Calculated properties

Na4HgSb2 in R-3m was studied in PET-OMAD-S+D3(BJ) (machine-learned potential), where its enthalpy of formation equals -0.3 eV per atom. The (010) surface plane of TmBCO in No. 47 (top layer Cu<sub>3</sub>O<sub>4</sub>, then Ba<sub>2</sub>TmO<sub>3</sub>) was studied in DFT (r2SCAN), where its E<sub>vac</sub> − E<sub>F</sub> equals 6.2 eV. A slab model of the (100) surface of zirconium nickel antimonide (Zr<sub>2</sub>Ni<sub>2</sub>Sb) (~10 Å thick, indexed on the ordered crystal's axes, outermost Ni replaced by Au) was studied in hybrid DFT (HSE06), where its E<sub>vac</sub> − E<sub>F</sub> equals 4.1 eV. silver lead chloride (Ag<sub>3</sub>PbCl<sub>8</sub>) in No. 8 was studied in r2SCAN+rVV10, where its first-neighbor distance r(Ag–Cl) equals 2.40 Å and its first-neighbor distance r(Pb–Cl) equals 2.84 Å.